the Sc-Co-Al compound Sc2Co3Al (R-3m) was studied in PBEsol, where its volume of the conventional unit cell (hexagonal axes) equals 246.5 Å³ and its number of formula units Z equals 3.
Within PBEsol, Li3Sb (lithium antimonide) (Fm-3m) is found to have a unit-cell volume (16 atoms) of 273.6 Å³ and a volume per atom of 17.10 Å³.
LaSCl (P4/nmm) was studied in r2SCAN+rVV10, where its cell volume V equals 162.1 Å³, its number of formula units Z equals 2 and its volume per atom equals 27.02 Å³.
CaReB4 (calcium rhenium boride) (Pbam) was studied in r2SCAN, where its unit-cell volume equals 247.4 Å³ and its number of atoms in the cell equals 24.